At the PBEsol level, SnS2 in P6222 shows a unit cell volume (Z = 3) of 326.4 Å³.
According to r²SCAN, VNbO4 in P-421m has a unit cell volume of 132.2 Å³ and a number of atoms in the cell of 12.
At the r2SCAN+D3(BJ)-ATM+SOC level, Hf3Nb3Ir2 in Pmm2 shows a unit cell volume (8 atoms) of 142.8 Å³.
At the r²SCAN level, Mg5Pb2 in Ibam shows a unit cell volume (28 atoms) of 677.3 Å³.